Calculations on AuRuSc2 [Fm-3m, No. 225] with r2SCAN yield a real part of the dielectric function at 633 nm of -2.0 and an imaginary part of the relative permittivity at 633 nm of 9.9.